DFT results

r2SCAN predicts that Eu3PbO in Pm-3m has a net magnetic moment μ of 4.2 Bohr magnetons per atom.